Calculated properties

When holes in beta-lead(II) oxide is calculated with HSE06 + SOC, the Seebeck coefficient at 600 K (doping 1e+18 per cm³) is 806 μV/K, the Seebeck coefficient at 600 K (doping 1e+19 per cm³) is 608 μV/K, the Seebeck coefficient at 600 K (doping 1e+20 per cm³) is 410 μV/K and the Seebeck coefficient at 600 K (doping 1e+21 per cm³) is 214 μV/K.
We ran HSE06 + SOC on holes in silver permanganate (P2_1/c) and found that its Seebeck coefficient at 600 K (doping 1e+18 per cm³) is 716 μV/K, its Seebeck coefficient at 600 K (doping 1e+19 per cm³) is 518 μV/K, its Seebeck coefficient at 600 K (doping 1e+20 per cm³) is 320 μV/K and its Seebeck coefficient at 600 K (doping 1e+21 per cm³) is 132 μV/K.
We ran HSE06 + SOC on n-type conduction in LaBiO3 (lanthanum bismuth oxide) (R3c) and found that its Seebeck coefficient at 600 K (doping 1e+18 per cm³) is -731 μV/K, its Seebeck coefficient at 600 K (doping 1e+19 per cm³) is -532 μV/K, its Seebeck coefficient at 600 K (doping 1e+20 per cm³) is -335 μV/K and its Seebeck coefficient at 600 K (doping 1e+21 per cm³) is -142 μV/K.
We ran HSE06 + SOC on n-type conduction in PtGeS (Pca2_1) and found that its Seebeck coefficient at 600 K (doping 1e+18 per cm³) is -529 μV/K, its Seebeck coefficient at 600 K (doping 1e+19 per cm³) is -335 μV/K, its Seebeck coefficient at 600 K (doping 1e+20 per cm³) is -165 μV/K and its Seebeck coefficient at 600 K (doping 1e+21 per cm³) is -72 μV/K.
When holes in NdSb (Fm-3m) is calculated with HSE06, the Seebeck coefficient at 600 K (doping 1e+18 per cm³) is -7 μV/K, the Seebeck coefficient at 600 K (doping 1e+19 per cm³) is -6 μV/K, the Seebeck coefficient at 600 K (doping 1e+20 per cm³) is -5 μV/K and the Seebeck coefficient at 600 K (doping 1e+21 per cm³) is 14 μV/K.
We ran HSE06 + SOC on holes in BaCa(SO4)2 (P-3m1) and found that its Seebeck coefficient at 600 K (doping 1e+18 per cm³) is 761 μV/K, its Seebeck coefficient at 600 K (doping 1e+19 per cm³) is 562 μV/K, its Seebeck coefficient at 600 K (doping 1e+20 per cm³) is 365 μV/K and its Seebeck coefficient at 600 K (doping 1e+21 per cm³) is 180 μV/K.
We ran HSE06 + SOC on n-type conduction in strontium zinc oxide (Pna2_1) and found that its Seebeck coefficient at 600 K (doping 1e+18 per cm³) is -454 μV/K, its Seebeck coefficient at 600 K (doping 1e+19 per cm³) is -260 μV/K and its Seebeck coefficient at 600 K (doping 1e+20 per cm³) is -97 μV/K.
We ran r2SCAN + SOC on holes in WAl5 (P6322) (remark: The undoped crystal's own electrons and holes change the coefficient by 10 μV/K or more up to 10²¹ per cm³ at 300 K, up to 10²¹ at 600 K and up to 10²¹ at 900 K, and the second set's often at heavier doping and lower temperature too. Those values, of which some even have their sign reversed, hang on the overlap, and on giving electrons and holes the same relaxation time. HSE06 gives these bands no gap) and found that its Seebeck coefficient at 600 K (doping 1e+18 per cm³) is -3 μV/K, its Seebeck coefficient at 600 K (doping 1e+19 per cm³) is -3 μV/K and its Seebeck coefficient at 600 K (doping 1e+20 per cm³) is -3 μV/K.
We ran HSE06 + SOC on holes in BTe (R-3m) and found that its Seebeck coefficient at 600 K (doping 1e+18 per cm³) is 561 μV/K, its Seebeck coefficient at 600 K (doping 1e+19 per cm³) is 363 μV/K, its Seebeck coefficient at 600 K (doping 1e+20 per cm³) is 172 μV/K and its Seebeck coefficient at 600 K (doping 1e+21 per cm³) is 40 μV/K.
When electrons in Sr5Bi2O2 (P4/mmm) is calculated with r2SCAN + SOC (remark: The undoped crystal's own electrons and holes change the coefficient by 10 μV/K or more up to 10¹⁸ per cm³ at 600 K and up to 10¹⁹ at 900 K, and the second set's often at heavier doping and lower temperature too. Those values hang on the gap, and on giving electrons and holes the same relaxation time. r2SCAN usually makes a gap too narrow. HSE06 gives these bands a gap of 0.63 eV), the Seebeck coefficient at 600 K (doping 1e+18 per cm³) is -419 μV/K, the Seebeck coefficient at 600 K (doping 1e+19 per cm³) is -246 μV/K and the Seebeck coefficient at 600 K (doping 1e+20 per cm³) is -93 μV/K.
When holes in AuAlSe2 (gold aluminum selenide) (P4_2/m) is calculated with HSE06 + SOC, the Seebeck coefficient at 600 K (doping 1e+18 per cm³) is 603 μV/K, the Seebeck coefficient at 600 K (doping 1e+19 per cm³) is 405 μV/K, the Seebeck coefficient at 600 K (doping 1e+20 per cm³) is 215 μV/K and the Seebeck coefficient at 600 K (doping 1e+21 per cm³) is 68 μV/K.
When holes in SrTiGeO5 (P21/c) is calculated with r2SCAN + SOC, the Seebeck coefficient at 600 K (doping 1e+18 per cm³) is 804 μV/K, the Seebeck coefficient at 600 K (doping 1e+19 per cm³) is 606 μV/K, the Seebeck coefficient at 600 K (doping 1e+20 per cm³) is 408 μV/K and the Seebeck coefficient at 600 K (doping 1e+21 per cm³) is 212 μV/K.
When n-type conduction in TiGeTe4 (Cmc2_1) is calculated with r2SCAN + SOC (remark: The undoped crystal's own electrons and holes change the coefficient by 10 μV/K or more up to 10¹⁸ per cm³ at 300 K, up to 10¹⁹ at 600 K and up to 10²⁰ at 900 K, and the second set's often at heavier doping and lower temperature too. Those values, of which some even have their sign reversed, hang on the gap, and on giving electrons and holes the same relaxation time. r2SCAN usually makes a gap too narrow), the Seebeck coefficient at 600 K (doping 1e+19 per cm³) is -192 μV/K, the Seebeck coefficient at 600 K (doping 1e+20 per cm³) is -226 μV/K and the Seebeck coefficient at 600 K (doping 1e+21 per cm³) is -71 μV/K.
When holes in antiperovskite Er3AlC is calculated with HSE06, the Seebeck coefficient at 600 K (doping 1e+18 per cm³) is -31 μV/K, the Seebeck coefficient at 600 K (doping 1e+19 per cm³) is -29 μV/K, the Seebeck coefficient at 600 K (doping 1e+20 per cm³) is -15 μV/K and the Seebeck coefficient at 600 K (doping 1e+21 per cm³) is 65 μV/K.
When n-type conduction in Sr3CaSn4O12 (strontium calcium tin oxide) (Pm) is calculated with HSE06 + SOC, the Seebeck coefficient at 600 K (doping 1e+18 per cm³) is -450 μV/K, the Seebeck coefficient at 600 K (doping 1e+19 per cm³) is -256 μV/K and the Seebeck coefficient at 600 K (doping 1e+20 per cm³) is -95 μV/K.
When electrons in cubic PbZrO3 (Pm-3m) is calculated with r2SCAN + SOC, the Seebeck coefficient at 600 K (doping 1e+18 per cm³) is -541 μV/K, the Seebeck coefficient at 600 K (doping 1e+19 per cm³) is -344 μV/K, the Seebeck coefficient at 600 K (doping 1e+20 per cm³) is -162 μV/K and the Seebeck coefficient at 600 K (doping 1e+21 per cm³) is -50 μV/K.